Within DFT-PBE, TaMo (space group Pm-3m) (remark: doubtful) is found to have an average vF of 7.485 10⁵ m/s.
Within DFT-PBEsol, rhombohedral BeHgS₂ (space group R3m) is found to have a theoretical minimum vertical band gap of 0.783 eV.
rhombohedral NiCu₄Al₈ (space group R3̄m) was studied in DFT (r2SCAN), where its magnetic moment per atom equals 0.00 μB per atom.
Within DFT (r2SCAN), the (110) surface of PtAgCu2 (space group Pmm2) (6.6 Å film) is found to have an average nearest-neighbor distance ⟨dNN⟩ of 2.589 Å, a film thickness (nucleus to nucleus) of 4.754 Å and a shortest nearest-neighbor distance of 2.558 Å.
Sr2SiSe3S (space group P21) was studied in hybrid DFT (HSE06), where its theoretical minimum vertical gap between the valence and conduction bands equals 3.41 eV.
Within DFT (r2SCAN), Pd4Cu3In (space group P4/mmm) is found to have a volume per atom of 14.2 Å³/atom.
Within DFT (r2SCAN), Ni4O5 (space group I4/m) is found to have a ΔHf of -1.04 eV atom⁻¹.
Within DFT (r2SCAN), monoclinic YBiWO₆ (space group C2) is found to have a theoretical density of 7.91 g/cm3, a ΔE vs. competing phases of 34 meV/atom and a cohesion energy of 6.04 eV atom⁻¹.